Computed values

When CaY₂Ag₂O₅ in #11 is calculated with r2SCAN meta-GGA, the unit cell volume is 1275 Å³, the number of atoms in the cell is 80 and the volume per atom is 15.94 Å³.
We ran r²SCAN+rVV10 on NaAgSn₂Br₆ in #146 and found that its unit cell volume (hexagonal axes, Z = 3) is 950.7 Å³ and its volume per atom is 31.69 Å³.
We ran GGA-PBE on Cs₄BiTaF₁₂ in #164 and found that its unit cell volume (18 atoms) is 425.8 Å³.
We ran SevenNet-0 (machine-learned potential) on CsAlC2O6 in R-3 and found that its unit cell volume (hexagonal axes) is 415.3 Å³ and its number of atoms in the cell is 30.
When Ni₁₇O₁₆ in #160 is calculated with r2SCAN meta-GGA, the unit cell volume (hexagonal axes) is 919.7 Å³ and the number of atoms in the cell is 99.
When Ta₂V₂NbCr₇Mo₄ in #121 is calculated with SevenNet-l3i5 (machine-learned potential), the unit cell volume is 457.7 Å³ and the number of formula units Z is 2.
When Ga5As4Sb in I-4m2 is calculated with HSE06 hybrid DFT, the unit cell volume is 481.6 Å³ and the number of formula units Z is 2.
When MgCd₂ZnO₄ in #156 is calculated with GGA-PBEsol, the unit cell volume (8 atoms) is 111.2 Å³.